Compound & Space group & Theory & Remark & Result \\
\hline
Cu2CdGeTe4 & I-42m & PET-OMat-S (machine-learned potential) & - & cell volume V 472.0 Å³; number of atoms in the cell 16; volume per atom 29.50 Å³ \\
L12 FePt$_{3}$ & - & revPBE & - & cell volume V 60.44 Å³; number of formula units Z 1 \\
TaRh$_{2}$ & I4$_{1}$/amd & PET-OMat-S (machine-learned potential) & - & cell volume V (Z = 8) 364.9 Å³ \\
TiO$_{2}$ & P3$_{2}$21 & PBE & - & cell volume V 181.4 Å³; number of formula units Z 3; volume per atom 20.16 Å³ \\
CoPdF$_{4}$ & Cmmm & PBE & - & cell volume V (Z = 2) 159.6 Å³; volume per atom 13.30 Å³ \\
RbNiPO$_{4}$ & Pna2$_{1}$ & r2SCAN+U & - & cell volume V (28 atoms) 414.1 Å³ \\
Mo$_{2}$S$_{2}$SeTe & P3m1 & rev-vdW-DF2 & - & cell volume V 121.6 Å³; number of atoms in the cell 6 \\
Cd2Zn2S3Se & Cm & Stillinger-Weber (force field) & - & cell volume V 368.3 Å³; number of formula units Z 2; volume per atom 23.02 Å³ \\
MgHf$_{3}$N & R$\bar{3}$m & SevenNet-0 (machine-learned potential) & - & cell volume V (hexagonal axes) 276.7 Å³; number of formula units Z 3 \\
Hf2CrMn & Fm-3m & SCAN & - & cell volume V 260.1 Å³; number of formula units Z 4 \\
HfNbRh$_{6}$ & P4/mmm & HISS+SOC & - & cell volume V 115.3 Å³; number of atoms in the cell 8; volume per atom 14.42 Å³ \\
La$_{2}$Ti$_{5}$O$_{13}$ & Pba2 & r²SCAN & - & cell volume V (40 atoms) 459.2 Å³ \\
fluorite-type SiO$_{2}$ & Fm$\bar{3}$m & PBEsol & - & cell volume V 93.97 Å³; number of formula units Z 4 \\
NiSnSb & F$\bar{4}$3m & BLYP & - & cell volume V (12 atoms) 274.7 Å³ \\
Cs$_{2}$CdSnTeSe$_{3}$ & Cm & PBEsol & - & cell volume V (16 atoms) 541.7 Å³ \\
3R-TaS$_{2}$ & - & HSE06+D3(BJ) & - & cell volume V (hexagonal axes, Z = 3) 163.7 Å³ \\
BaPt$_{2}$As & I$\bar{4}$2d & PET-OMat-S (machine-learned potential) & - & cell volume V 457.4 Å³; number of formula units Z 4; volume per atom 28.58 Å³ \\
GaSn$_{2}$Cl$_{5}$ & I4/mcm & r2SCAN+rVV10 & - & cell volume V 827.8 Å³; number of formula units Z 4; volume per atom 25.87 Å³ \\
TlCuO & Cmcm & HSE06 & - & cell volume V (12 atoms) 246.6 Å³ \\
MgCdHgS$_{3}$ & C222 & r²SCAN & - & cell volume V (24 atoms) 591.8 Å³ \\
TaPtSi$_{2}$ & P4/mmm & PET-OMAD-S (machine-learned potential) & - & cell volume V 57.27 Å³; number of formula units Z 1 \\
ThGeTe & I4/mmm & r²SCAN & - & cell volume V 329.4 Å³; number of formula units Z 4 \\
La$_{2}$InFeO$_{6}$ & R$\bar{3}$ & PBEsol & not the ground state & cell volume V (hexagonal axes, Z = 3) 388.5 Å³; volume per atom 12.95 Å³ \\
Fe$_{4}$Rh & R$\bar{3}$m & r²SCAN & - & cell volume V (hexagonal axes, 15 atoms) 186.8 Å³; volume per atom 12.45 Å³ \\
Ni$_{8}$Ge$_{5}$Si$_{3}$ & Pm & PBE & - & cell volume V 210.5 Å³; number of atoms in the cell 16; volume per atom 13.16 Å³ \\
cubic RbCdF3 & Pm-3m & HSE06 & - & cell volume V 88.53 Å³; number of formula units Z 1 \\
PbBi2CuO5 & P-1 & r²SCAN & - & cell volume V 312.3 Å³; number of atoms in the cell 18 \\
CdI2-type MgI2 & P-3m1 & r2SCAN+rVV10 & - & cell volume V 102.8 Å³; number of formula units Z 1 \\
HfZrIr & I4/mmm & r²SCAN & - & cell volume V 248.9 Å³; number of atoms in the cell 12 \\
ScNb$_{2}$VB$_{4}$ & P1 & SevenNet-0 (machine-learned potential) & - & cell volume V (Z = 1) 90.71 Å³ \\
Ge2Si & Imm2 & PBEsol & - & cell volume V (Z = 4) 260.8 Å³ \\
CaCoF$_{4}$ & C2/c & PBE+U & - & cell volume V (Z = 4) 310.1 Å³ \\